DFT results

HSEsol predicts that Ir5Ni in P4/mmm has a theoretical energy band gap of 0.00 eV.

DFT (PBEsol) gives GaAl3P3N in #25 (remark: without LO-TO splitting) a top zone-centre optical mode of 519 cm⁻¹.